Calculated properties

Ir(111)/BaS(100) interface / r2SCAN+rVV10 / shortest distance across 2.37 Å / interface dipole 2.89 eV
B6O(0001)/SiC2N4(111) interface / r2SCAN+rVV10 / shortest distance across 1.45 Å
AuSn(0001)/InGaZnO4(11-20) interface / r2SCAN+rVV10 / shortest distance across 2.13 Å
PrHg(100)/Cu2ZnSnS4(100) interface / r2SCAN+rVV10 / shortest distance across 2.78 Å / interface dipole -1.40 eV
MnPt(001)/BaCu2O2(001) interface / r2SCAN+rVV10 / shortest distance across 2.61 Å / interface dipole 1.73 eV
InAs(100)/AlInAs2(001) [zincblende (100)] interface, fit 4 / r2SCAN+rVV10 / shortest distance across 2.47 Å
Im-3 IrSb3(110) on R3m RbIO3(11-20) / r2SCAN+rVV10 / shortest distance across 2.25 Å
Fm-3m NiSi2(110) on P4/nmm WO3(001) / r2SCAN+rVV10 / shortest distance across 1.62 Å / interface dipole -1.21 eV
TiSi2(111) (Fddd)/MgO(100) interface / r2SCAN+rVV10 / shortest distance across 1.81 Å / interface dipole 1.59 eV
Ag(111)/ZrS2(0001) interface / r2SCAN+rVV10 / shortest distance across 2.62 Å / interface dipole -0.709 eV
Fd-3m LaRh2(110) on Fm-3m MgO(100) / r2SCAN+rVV10 / shortest distance across 2.26 Å
CoAl(110)/Na2S5(110) interface / r2SCAN+rVV10 / shortest distance across 2.07 Å / interface dipole 1.28 eV
Al(111)/Lu2Sn2O7(110) interface / r2SCAN+rVV10 / shortest distance across 1.76 Å / interface dipole -0.770 eV
Ag(111)/CaF2(111) interface / r2SCAN+rVV10 / shortest distance across 2.69 Å / interface dipole 0.68 eV
TiRe(100)/Ca3BiN(100) interface / r2SCAN+rVV10 / shortest distance across 1.81 Å
Im-3m Fe(110) on Pnma LaLuO3(100) / r2SCAN+rVV10 / shortest distance across 2.13 Å / interface dipole 2.07 eV